C₁₉H₇BF₁₀O in P-1, No. 2 by r²SCAN+rVV10 => electrons per atom (filled shells, C 2p) 2.6, band centre from the valence band top (filled shells, C 2p) -5.07 eV, electrons per atom (filled shells, H 1s) 0.7, band centre from the valence band top (filled shells, H 1s) -5.09 eV, electrons per atom (filled shells, B 2p) 1.5, band centre from the valence band top (filled shells, B 2p) -4.86 eV
Zr2Pt2Bi in P4/mbm by r2SCAN => electrons per atom (filled shells, Zr 4d) 3.0, band centre from the Fermi level (filled shells, Zr 4d) -3.04 eV, electrons per atom (filled shells, Pt 5d) 8.9, band centre from the Fermi level (filled shells, Pt 5d) -4.10 eV, electrons per atom (filled shells, Bi 6s) 1.8, band centre from the Fermi level (filled shells, Bi 6s) -11.48 eV
Sc5Ru4Zn in P4/mmm by r2SCAN => electrons per atom (filled shells, Sc 3d) 1.9, band centre from the Fermi level (filled shells, Sc 3d) -1.82 eV, electrons per atom (filled shells, Ru 4d) 7.6, band centre from the Fermi level (filled shells, Ru 4d) -1.77 eV, electrons per atom (filled shells, Zn 3d) 9.9, band centre from the Fermi level (filled shells, Zn 3d) -7.25 eV
Hf₆ZnIn in P4/mmm, No. 123 by r2SCAN => electrons per atom (filled shells, Hf 5d) 3.2, band centre from the Fermi level (filled shells, Hf 5d) -1.60 eV, electrons per atom (filled shells, Zn 3d) 9.9, band centre from the Fermi level (filled shells, Zn 3d) -6.94 eV, electrons per atom (filled shells, In 5s) 1.0, band centre from the Fermi level (filled shells, In 5s) -6.56 eV
C₁₈H₁₅ClN₂O₂S in P-1, No. 2 by r²SCAN+rVV10 => electrons per atom (filled shells, N 2p) 3.6, band centre from the valence band top (filled shells, N 2p) -3.30 eV, electrons per atom (filled shells, S 3p) 1.7, band centre from the valence band top (filled shells, S 3p) -6.92 eV, electrons per atom (filled shells, Cl 3p) 5.1, band centre from the valence band top (filled shells, Cl 3p) -3.34 eV
CaScIrO₆ in P-31c, No. 163 by r2SCAN => electrons per atom (filled shells, Sc 3d) 1.2, band centre from the Fermi level (filled shells, Sc 3d) -3.23 eV, electrons per atom (filled shells, Ir 5d) 5.8, band centre from the Fermi level (filled shells, Ir 5d) -5.82 eV, electrons per atom (filled shells, O 2p) 4.9, band centre from the Fermi level (filled shells, O 2p) -2.83 eV
Rb₂KInBr₄ in P2/m, No. 10 by r²SCAN+rVV10 => electrons per atom (filled shells, In 5p) 0.8, electrons per atom (filled shells, Br 4p) 5.7, band centre from the valence band top (filled shells, Br 4p) -1.94 eV
LaCo2Al2B in P4/mmm by r2SCAN => electrons per atom (filled shells, Al 3p) 2.1, band centre from the Fermi level (filled shells, Al 3p) -3.03 eV, electrons per atom (filled shells, B 2p) 2.5, band centre from the Fermi level (filled shells, B 2p) -3.64 eV
Zr₅Sb₃P in P6₃/mcm, No. 193 by r2SCAN => electrons per atom (filled shells, Zr 4d) 3.3, band centre from the Fermi level (filled shells, Zr 4d) -2.56 eV, electrons per atom (filled shells, Sb 5s) 1.5, band centre from the Fermi level (filled shells, Sb 5s) -10.58 eV, electrons per atom (filled shells, Sb 5p) 3.5, band centre from the Fermi level (filled shells, Sb 5p) -4.00 eV
Nb₂Fe₃Si in P6₃/mmc, No. 194 by r2SCAN => electrons per atom (filled shells, Nb 4d) 4.4, band centre from the Fermi level (filled shells, Nb 4d) -2.40 eV, electrons per atom (filled shells, Fe 3d) 6.7, band centre from the Fermi level (filled shells, Fe 3d) -2.72 eV, electrons per atom (filled shells, Si 3p) 3.1, band centre from the Fermi level (filled shells, Si 3p) -4.11 eV
PaOBr₃ in C2/m, No. 12 by r²SCAN+rVV10 => electrons per atom (filled shells, Pa 6d) 1.8, band centre from the valence band top (filled shells, Pa 6d) -3.00 eV, electrons per atom (filled shells, Pa 5f) 1.5, band centre from the valence band top (filled shells, Pa 5f) -1.72 eV, electrons per atom (filled shells, O 2p) 4.5, band centre from the valence band top (filled shells, O 2p) -3.75 eV
Ra₂YbAg₅S₆ in C2/m, No. 12 by r2SCAN => electrons per atom (filled shells, Ag 4d) 9.8, band centre from the Fermi level (filled shells, Ag 4d) -3.51 eV, electrons per atom (filled shells, Yb 5d) 1.9, electrons per atom (filled shells, Yb 4f) 13.4, band centre from the Fermi level (filled shells, Yb 4f) -1.32 eV, electrons per atom (filled shells, S 3p) 5.1